Calculated properties

* Fe4Nd2Ba2O11 in No. 65: r2SCAN+U electron effective mass 2.10 m_e